First-principles data

When MgBe2Se3 (Cc) is calculated with r2SCAN+rVV10, the unit cell volume (24 atoms) is 474.0 Å³.